Simulation summary

When HF/TFA (230 °C, 20000 Pa) is calculated with PySCF (B3LYP, small basis) (remark: the pressure is the additive's, beside 1,000 Pa of HF), the helper-assisted transition-state energy on nitride is -0.44 eV, the fractional contribution of the additive to the nitride etch rate is 0.97, the log10 of the nitride etching rate in nm min⁻¹ is -0.82 and the log10 of the nitride selectivity is 3.53.